Computed values

| compound | symmetry | theory | remark | result |
|---|---|---|---|---|
| SnSi3 | Cmcm | DFT (PBEsol) | - | unit cell volume 372.1 Å³; number of atoms in the cell 16 |
| Au4MoTe4 | P-1 | r2SCAN+rVV10 | - | unit cell volume 1716 Å³; number of formula units Z 8 |
| TiMoS₄ | P6̄m2, hexagonal | GFN1-xTB (tight binding) | doubtful: it relaxed to a cell whose proportions differ from the given one's by over 8% | cell volume (6 atoms) 105.6 Å³ |
| Co₂PdPt₅ | I4/mmm, tetragonal | DFT (PBEsol) | - | cell volume V 223.7 Å³; number of formula units Z 2 |
| TiTaSb | I4/mmm, tetragonal | HSE03 | - | cell volume (Z = 4) 231.1 Å³; volume per atom 19.26 Å³ |
| Ba₂UCdO₆ | Fm3̄m, cubic | CAM-B3LYP | - | conventional cell volume (Z = 4) 650.1 Å³ |
| Na₄V₂O₇ | C2/m, monoclinic | r2SCAN meta-GGA | - | cell volume 363.7 Å³; number of atoms in the cell 26; volume per atom 13.99 Å³ |
| iron(III) tantalate | Cmmm, orthorhombic | DFT (PBEsol) | not the ground state | conventional cell volume 134.0 Å³; number of formula units Z 2 |
| W₃Au₅ | Im3̄m, cubic | DFT (PBE) | - | unit cell volume (16 atoms) 274.9 Å³ |
| copper(I) telluride | C2/m, monoclinic | r2SCAN+D3(BJ) | - | unit cell volume 220.7 Å³; number of atoms in the cell 12 |
| CaMnAs₂ | P2₁/m, monoclinic | DFT (PBE) | - | cell volume V 166.3 Å³; number of atoms in the cell 8 |
| Sr6Mg2Sb2Te5 | R-3m | r2SCAN+rVV10 | - | unit cell volume (hexagonal axes) 1568 Å³; number of atoms in the cell 45 |